Simulation summary

- Sc2MgPd4Ga in P4/mmm: DFT (r2SCAN) Im ε_inter at ħω = 0.5 eV 56, Im ε_inter at ħω = 0.75 eV 37, Im ε_inter at ħω = 1 eV 25, Im ε_inter at ħω = 1.25 eV 12, Im ε_inter at ħω = 1.5 eV 6.5, Im ε_inter at ħω = 2 eV 6.6
- orthorhombic NiPtGa in Pnma: DFT (r2SCAN) stiffness coefficient c11 320 GPa, stiffness coefficient c12 167 GPa, stiffness coefficient c13 123 GPa, stiffness coefficient c22 277 GPa, stiffness coefficient c23 213 GPa, stiffness coefficient c33 249 GPa
- monoclinic SrSnSe₂ in Cm: r2SCAN+rVV10 Vzz at the Sr nucleus -0.71 ×10²¹ V/m², ηQ(Sr) 0.77, magnitude of e²qQ/h at the Sr site 5.25 MHz, highest Sr NQR frequency 0.832 MHz, Vzz at the Sn nucleus 6.28 ×10²¹ V/m², ηQ(Sn) 0.83
- rhombohedral ordered MgSe₀.₅Te₀.₅ in R3̄m: DFT (PBEsol) C13 32.96 GPa, C33 104.3 GPa, C44 39.05 GPa, Hill-averaged Poisson ratio 0.228, longitudinal sound velocity vl (polycrystalline) 4.811 km s⁻¹, polycrystalline shear wave velocity 2.854 km s⁻¹
- monoclinic AgHgSbSe₂ in P2₁/m: r2SCAN + spin-orbit coupling (remark: The undoped crystal's own electrons and holes change the coefficient by 10 μV/K or more up to 10¹⁸ per cm³ at 300 K, up to 10¹⁹ at 600 K and up to 10²⁰ at 900 K, and the second set's often at heavier doping and lower temperature too. Those values, of which some even have their sign reversed, hang on the gap, and on giving electrons and holes the same relaxation time. r2SCAN usually makes a gap too narrow. HSE06 gives these bands a gap of 0.33 eV) Seebeck coefficient at zero doping and 300 K with 1/τ(E) ∝ DOS(E) 354 μV/K, Seebeck coefficient at zero doping and 600 K with 1/τ(E) ∝ DOS(E) 177 μV/K, Seebeck coefficient at zero doping and 900 K with 1/τ(E) ∝ DOS(E) 83 μV/K
- orthorhombic ordered Mg₂.₅Zn₀.₅N₂ in Pmmn: DFT (r2SCAN) largest phonon frequency in the Brillouin zone 686 1/cm, highest zone-centre LO frequency 686 1/cm, centroid of the phonon DOS 368 1/cm, Debye temperature from the mean phonon frequency 707 K, width of the largest phonon bandgap 0 1/cm, zero-point energy (ZPE) 68.5 meV atom⁻¹
- SrCaCdAs2 in Cmc21: r2SCAN+rVV10 average Bader charge of Sr 1.44 e, average Bader charge of Ca 1.40 e, average Bader charge of Cd 0.25 e, average Bader charge of As -1.55 e
- ScInS3 in I41/amd: r2SCAN+rVV10 ε(0) 12.8
- monoclinic NdCrOS₂ in C2/m: DFT (r2SCAN) compression modulus 116 GPa
- orthorhombic Y₄NiCu₃ in Pmm2: DFT (r2SCAN) spectral extent of optical hyperbolicity 0.00 eV, avg. Im ε_inter for λ from 800 to 2500 nm 41
- ThSi2-type YSi2 in I41/amd, (110) surface, 5.5 Å film: hybrid DFT (HSE06) (remark: doubtful: it includes the strain energy of another functional's geometry) surface energy 0.80 J m⁻²
- orthorhombic Sc₂Au₄Zn₅ in Fmmm: DFT (r2SCAN) Vzz at the Sc nucleus 5.68 ×10²¹ V/m², ηQ(Sc) 0.05, magnitude of e²qQ/h at the Sc site 30.2 MHz, highest Sc NQR frequency 6.47 MHz
- monoclinic TaNb₂S₆ in C2/m: r2SCAN+rVV10 stiffness coefficient c11 55.8 GPa, stiffness coefficient c12 17.6 GPa, stiffness coefficient c13 49.3 GPa, stiffness coefficient c22 168 GPa, stiffness coefficient c23 22.8 GPa, stiffness coefficient c33 80.0 GPa
- orthorhombic RhCuB in Fdd2: DFT (r2SCAN) lightness in the CIE L*a*b* color space 76, CIELAB red-green coordinate a* -1, b* coordinate in CIELAB colour space 1, C*ab 2
- monoclinic SbB₃N₄ in Cm: ωB97X calculated direct gap Eg,dir 5.000 eV
- trigonal Mg₂ZrN₂ in P3̄m1: r2SCAN+rVV10 lightness in the CIE L*a*b* color space 69, CIELAB red-green coordinate a* 7, b* coordinate in CIELAB colour space 35, C*ab 35
- orthorhombic CsLuNiO₃ in Cmcm: r2SCAN+U energy separation to the next valence band of the same spin 0.10 eV
- Mg2Zn2S3Se in R3m, In substituting for Zn (next to 4 S), 1 in 8: DFT (r2SCAN) (remark: doubtful: the moment doesn't fit the electron count, so bands are partly filled on this k-mesh) net magnetic moment of the simulation cell (spin only) 0.706 μ_B, maximum spin magnetic moment on a single atom 0.154 μ_B
- cubic MgTl₂CoF₆ in Fm3̄m, point defect Ga_Co, 1 in every 4 substituted: DFT (r2SCAN) a-axis lattice constant 8.222 Å, per-atom volume change ΔV/V0 0.911 %
- triclinic Eu₂FeN₃ in P1̄: hybrid DFT (HSE06) calculated E_gap 0.00 eV
- rhombohedral Fe₃Al₁₃ in R3c: DFT (r2SCAN) wavelength of the dip in reflectivity 530 nm, dip reflectance 53 %
- BaMg in Pmma: HSEsol cell volume per atom 40.8 Å³ per atom
- monoclinic AsS₂ in P2₁: r2SCAN+rVV10 and r2SCAN Fröhlich coupling constant α for electrons 0.775, polaronic binding energy of a conduction electron 21 meV, electron effective mass including polaronic renormalisation 0.73 m_e, Fröhlich electron-phonon coupling parameter for holes 0.899, polaron binding energy for holes 24 meV, polaron-renormalized hole effective mass 1.1 m_e
- orthorhombic Sr₃Ga₃Ge₂ in Cmcm: DFT (r2SCAN) Im ε_inter at ħω = 0.5 eV 13, Im ε_inter at ħω = 0.75 eV 19, Im ε_inter at ħω = 1 eV 17, Im ε_inter at ħω = 1.25 eV 19, Im ε_inter at ħω = 1.5 eV 16, Im ε_inter at ħω = 2 eV 18